First-principles data

BaMg2Bi2(0001)/AlSb(110) stack by r2SCAN+rVV10 with HSE06 band edges -> CBM of BaMg2Bi2 relative to AlSb -0.50 eV
GaP(110)/GaAs(110) stack by DFT-HSE06 (remark: this method missed its lab check) -> CBM of GaP relative to GaAs 0.29 eV